Computed values

HSE predicts that Fe2 Ir1 Zn1 in Cmmm (spin spiral with a rotation angle of 120°) (remark: doubtful) has a total energy with respect to the ferromagnetically initialised state of 122.6 meV per Fe atom.